Calculated properties

compound; symmetry; method; result
La4FeSb2Se10; #57; DFT (PBEsol); "conventional cell volume 1644 Å³; number of formula units Z 4; volume per atom 24.17 Å³"
rhombohedral LaAlO3; -; PET-MAD-S 1.6 (machine-learned potential); "volume of the unit cell (hexagonal axes) 324.0 Å³; number of formula units Z 6"
NbMo2C; Cmcm; DFT (PBEsol); "conventional cell volume 208.4 Å³; number of atoms in the cell 16"
CdBe3Te4; #121; PET-MAD-S 1.6 (machine-learned potential); "cell volume V 406.1 Å³; number of atoms in the cell 16; volume per atom 25.38 Å³"